Zn3Al4Ga in R-3m by HSE06 => calculated energy band gap 0.00 eV